DFT results

Compound	Symmetry	Functional	Remark	Result
Co–Hf–Fe–P amorphous alloy (56 at.% Co, 18 at.% Hf, 12 at.% Fe and 14 at.% P)	-	DFT-r2SCAN	a learned potential made the glass	density 9.94 g/cm³
Ge1 O6 Rb2 Te1	R3, #146	DFT-r2SCAN	-	density 5.01 g/cm³; energy above competing phases 24 meV/atom; cohesive energy 4.06 eV/atom
Ca1 N2 Ni1 Sn1	P4/nmm, #129	DFT-r2SCAN	-	density 4.79 g/cm³; energy above competing phases 218 meV/atom; cohesive energy 4.21 eV/atom; states at Fermi level 0.59 per eV per atom
Cs1 H2 Rb1 S2	I4/m, #87	r²SCAN+rVV10	-	density 3.31 g/cm³; energy above competing phases 8 meV/atom; cohesive energy 3.01 eV/atom
a-Si-La-Al-O-N (cation ratio Si:La:Al = 55:35:10, N/(N+O) = 0.34)	-	r²SCAN+rVV10	a learned potential made the glass	density 4.263 g/cm³; Young's modulus 99.973 GPa; mean coordination of the cations 5.008; mean bond length 2.108 Å; formation energy -2.615 eV/atom
iridium monoboride (IrB)	P6̄m2, #187	DFT-r2SCAN	-	density 15.67 g/cm³; energy above competing phases 46 meV/atom; cohesive energy 6.87 eV/atom; states at Fermi level 0.41 per eV per atom
amorphous Fe42Co34B24	-	DFT-r2SCAN	a learned potential made the glass	density 7.70 g/cm³
a-Ga–Ge–As–Te (15 at.% Ga, 9 at.% Ge, 20 at.% As and 56 at.% Te)	-	r²SCAN+rVV10	a learned potential made the glass	density 5.29 g/cm³
a-Si-Mg-Sc-O-N (cation ratio Si:Mg:Sc = 75:16:9, N/(N+O) = 0.21)	-	a learned potential	-	density 2.649 g/cm³; number density 77.090 atoms/nm³; mean coordination of the cations 4.247
a-B-Si-O-N (cation ratio B:Si = 52:48, N/(N+O) = 0.41)	-	r²SCAN+rVV10	a learned potential made the glass	density 2.301 g/cm³; Young's modulus 97.566 GPa; mean coordination of the cations 3.416; mean bond length 1.560 Å; formation energy -1.933 eV/atom
Al2 Ga2 Ti1	I4/mmm, #139	DFT-r2SCAN	-	density 4.97 g/cm³; energy above competing phases 35 meV/atom; cohesive energy 3.83 eV/atom; states at Fermi level 0.54 per eV per atom
a-Si-Ca-O-N (cation ratio Si:Ca = 83:17, N/(N+O) = 0.47)	-	r²SCAN+rVV10	a learned potential made the glass	density 2.741 g/cm³; Young's modulus 126.875 GPa; mean coordination of the cations 4.315; mean bond length 1.868 Å; formation energy -2.091 eV/atom